Computed values

tetragonal Y5Ru3 intermetallic in I4/mcm by r2SCAN meta-GGA => reflectivity at 450 nm 60 %, reflectivity at 550 nm 54 %, reflectivity at 633 nm 56 %, reflectivity at 650 nm 56 %
orthorhombic TiPt6Cu5 intermetallic in Cmmm by r2SCAN meta-GGA => reflectivity at 450 nm 61 %, reflectivity at 550 nm 62 %, reflectivity at 633 nm 60 %, reflectivity at 650 nm 60 %